Computed values

ScAuTe2 (R-3m) was studied in OFR2, where its cell volume (hexagonal axes, 12 atoms) equals 380.1 Å³. Ni2PdSn4 (P1) was studied in GGA-PBEsol, where its volume of the conventional unit cell equals 257.8 Å³ and its number of formula units Z equals 2. Within r²SCAN, BaSrRu<sub>2</sub>O<sub>6</sub> (#139) is found to have a unit cell volume (40 atoms) of 502.0 Å³. Pa<sub>2</sub>N<sub>3</sub>F (#132) was studied in SCAN, where its volume of the conventional unit cell equals 161.6 Å³, its number of formula units Z equals 2 and its volume per atom equals 13.47 Å³. LiAgSe (#129) was studied in r²SCAN+D4, where its unit cell volume equals 115.8 Å³, its number of formula units Z equals 2 and its volume per atom equals 19.30 Å³. Within GGA-PBEsol, TiAuIn<sub>2</sub> (#123) is found to have a cell volume V of 74.61 Å³ and a number of atoms in the cell of 4. Ge<sub>2</sub>Pb<sub>7</sub>C (#160) was studied in GGA-PBEsol, where its unit-cell volume (hexagonal axes) equals 970.5 Å³ and its number of atoms in the cell equals 30. Within GGA-PBEsol, Pb4Se2STe (Cmmm) is found to have a unit-cell volume of 462.0 Å³ and a number of formula units Z of 2. Sr4TaNbN2O6 (Amm2) was studied in HSE, where its unit cell volume equals 412.2 Å³ and its number of atoms in the cell equals 28. Within r²SCAN, Pb<sub>3</sub>Mg<sub>3</sub>S<sub>2</sub>Se<sub>4</sub> (#99) is found to have a conventional cell volume (12 atoms) of 296.6 Å³ and a volume per atom of 24.71 Å³. Within PBEsol+D3(BJ), SrGa2P2 (P63/mmc) is found to have a unit-cell volume (Z = 2) of 214.2 Å³. Gd<sub>6</sub>S<sub>11</sub> (#3) was studied in GGA-PBE, where its unit cell volume equals 371.3 Å³ and its number of formula units Z equals 1.